Simulation summary

Crystal  Symmetry  Method  Thermal pressure at 300 K (a) [MPa/K]  Thermal pressure at 300 K (b) [MPa/K]  Thermal pressure at 300 K (c) [MPa/K]
2H-WS2  P63/mmc  r2SCAN+rVV10  1.8  1.8  0.56
Rh2Al5  P63/mmc  r2SCAN  3.3  3.3  4.2
LaGeBO5  P31  r2SCAN  1.4  1.4  2.9
BaSi2O5  Pnma  r2SCAN  2.1  1.9  2.0